First-principles data

* tetragonal AlInAs2 (100) [zincblende (110)]/cubic CdS (110) heterojunction: HSE06 (remark: not checked against measurements) valence offset (film less substrate) 1.43 eV, conduction offset (film less substrate) 0.74 eV